At the r2SCAN meta-GGA level, Al4O5 (R-3m) shows a mass per unit volume of 2.95 g cm⁻³, an energy above the convex hull of competing phases of 305 meV atom⁻¹, a cohesive energy of 5.93 eV/atom and a D(E_F) of 0.00 per eV per atom.
According to r²SCAN+rVV10, Al2LaN3 (Cmc2_1) has a mass per unit volume of 4.96 g cm⁻³, an energy above the convex hull of competing phases of 48 meV atom⁻¹ and a cohesive energy of 5.97 eV/atom.